Crystal  Symmetry  Method  Result
Zr2S3Se  #164  PBE+D3(BJ)  volume of the unit cell (12 atoms) 266.4 Å³
Zr2Pt2GaBi  I-42d  r2SCAN+rVV10  volume of the unit cell 507.1 Å³; number of formula units Z 4
YSbBr6  P312  r2SCAN+rVV10  volume of the conventional unit cell 271.1 Å³; number of formula units Z 1
Ti4Pd3Cu2  #12  r2SCAN  conventional cell volume 266.4 Å³; number of atoms in the cell 18
Cd2Hg2ZnSe5  #8  LDA  unit cell volume (20 atoms) 532.8 Å³
TaW2Ge  #123  r2SCAN  unit cell volume 1285 Å³; number of atoms in the cell 80
LaB2C2  #127  PET-OMAD-S (machine-learned potential)  conventional cell volume 114.5 Å³; number of atoms in the cell 10
ZrTe2O8  #13  r2SCAN  unit cell volume (Z = 2) 284.0 Å³; volume per atom 12.91 Å³
CaYCo2Al  #44  r2SCAN  cell volume (10 atoms) 185.9 Å³
Sr3Ru2Tc2O12  #81  r2SCAN  volume of the conventional unit cell 236.0 Å³; number of formula units Z 1
AlBrI2  #8  r2SCAN+D3(BJ)  volume of the unit cell 306.2 Å³; number of atoms in the cell 8; volume per atom 38.28 Å³
TlGaPAs  R3m  HSE06  unit-cell volume (hexagonal axes, Z = 6) 601.6 Å³